First-principles data

formula, symmetry, method, result
BaCuZn2, R-3m, r2SCAN, "number of electrons in occupied 5p states per Ba atom 6.0; barium 5p band centre (filled states only, Fermi level at zero) -14.27 eV; number of electrons in occupied 3d states per Cu atom 9.8; copper 3d band centre (filled states only, Fermi level at zero) -2.98 eV; number of electrons in occupied 3d states per Zn atom 10; zinc 3d band centre (filled states only, Fermi level at zero) -7.42 eV"
Y6Si2TeS3, No. 12, r2SCAN, "number of electrons in occupied 4d states per Y atom 2.0; number of electrons in occupied 3p states per Si atom 3.2; silicon 3p band centre (filled states only, Fermi level at zero) -1.81 eV; number of electrons in occupied 5s states per Te atom 1.6; tellurium 5s band centre (filled states only, Fermi level at zero) -12.59 eV; number of electrons in occupied 5p states per Te atom 4.5"
AuZn4Ga, Imma, r2SCAN, "number of electrons in occupied 4p states per Ga atom 3.2; gallium 4p band centre (filled states only, Fermi level at zero) -3.94 eV"
K2UZr2Se6, No. 12, r2SCAN+rVV10, "number of electrons in occupied 4p states per Se atom 4.7; selenium 4p band centre (filled states only, Fermi level at zero) -3.77 eV"
Mn3Sb2O4I4, No. 64, r2SCAN+U+rVV10, number of electrons in occupied 3d states per Mn atom 5.2; mean energy of the filled manganese 3d states measured from the valence band edge -3.40 eV; number of electrons in occupied 5s states per Sb atom 1.6; mean energy of the filled antimony 5s states measured from the valence band edge -7.06 eV; number of electrons in occupied 5p states per Sb atom 1.6; mean energy of the filled antimony 5p states measured from the valence band edge -4.18 eV
La2IrGa10, No. 139, r2SCAN, "number of electrons in occupied 5d states per La atom 2.1; lanthanum 5d band centre (filled states only, Fermi level at zero) -2.69 eV; number of electrons in occupied 4f states per La atom 0.2; lanthanum 4f band centre (filled states only, Fermi level at zero) -1.33 eV; number of electrons in occupied 5d states per Ir atom 8.1; iridium 5d band centre (filled states only, Fermi level at zero) -2.84 eV"
Rb2Ti(PO4)2, P-3, r2SCAN, number of electrons in occupied 4p states per Rb atom 6.0; mean energy of the filled rubidium 4p states measured from the valence band edge -8.59 eV; number of electrons in occupied 3d states per Ti atom 1.9; mean energy of the filled titanium 3d states measured from the valence band edge -3.77 eV; number of electrons in occupied 3p states per P atom 1.0; mean energy of the filled phosphorus 3p states measured from the valence band edge -4.76 eV
ScZr2Ag, No. 99, r2SCAN, "number of electrons in occupied 3d states per Sc atom 1.8; scandium 3d band centre (filled states only, Fermi level at zero) -1.20 eV; number of electrons in occupied 4d states per Zr atom 3.1; zirconium 4d band centre (filled states only, Fermi level at zero) -1.37 eV; number of electrons in occupied 4d states per Ag atom 9.7; silver 4d band centre (filled states only, Fermi level at zero) -5.35 eV"
YSc5In6, No. 71, r2SCAN, "number of electrons in occupied 5p states per In atom 2.4; indium 5p band centre (filled states only, Fermi level at zero) -2.48 eV"
LiInO2, No. 141, r2SCAN, number of electrons in occupied 5s states per In atom 0.5; mean energy of the filled indium 5s states measured from the valence band edge -4.66 eV; number of electrons in occupied 5p states per In atom 0.8; mean energy of the filled indium 5p states measured from the valence band edge -2.94 eV; number of electrons in occupied 2p states per O atom 5.1; mean energy of the filled oxygen 2p states measured from the valence band edge -1.74 eV
Cu3MgCr4O12, No. 204, r2SCAN+U, "number of electrons in occupied 3d states per Cu atom 9.1; copper 3d band centre (filled states only, Fermi level at zero) -4.14 eV; number of electrons in occupied 3d states per Cr atom 4.0; chromium 3d band centre (filled states only, Fermi level at zero) -2.84 eV; number of electrons in occupied 2p states per O atom 5.0; oxygen 2p band centre (filled states only, Fermi level at zero) -3.80 eV"
NaTl(SeO4)2, No. 12, r2SCAN, number of electrons in occupied 2p states per O atom 4.9; mean energy of the filled oxygen 2p states measured from the valence band edge -2.23 eV